{"compound": "ScTiCo2Sb2 (scandium titanium cobalt antimonide)", "space_group": "Pmn2_1", "method": "r²SCAN+SOC", "E_MCA [meV per magnetic atom]": 0.0010}